First-principles data

compound; symmetry; theory; unit cell volume (hexagonal axes, Z = 3) [Å³]
AlPd3; R-3m; r2SCAN; 174.1